Pt₆SiGe₃ [C2/m], +1.6% [100] uniaxial strain, lateral dimensions fixed by DFT-PBEsol → lowest zone-centre optic mode frequency (negative when imaginary) 50.83 cm⁻¹
V5W4Mn [P4/mmm] by DFT (r2SCAN) → volume per atom 14.2 Å³/atom
Ca4Bi2O9 [P21/c] by DFT (r2SCAN) → Bader partial charge averaged over Ca sites 1.60 e, Bader partial charge averaged over Bi sites 2.56 e, Bader partial charge averaged over O sites -1.28 e
rock salt zinc(II) sulfide [Fm3̄m] by DFT-PBEsol → DOS near E_F (about ±0.2 eV) 0.217 states/eV per atom, mean carrier speed at the Fermi energy 3.861 10⁵ m/s